Computed values

Calculations on orthorhombic ZnNiSnO₄ [Imma] with r2SCAN+U yield a magnetic moment per atom of 0.0 μB per atom.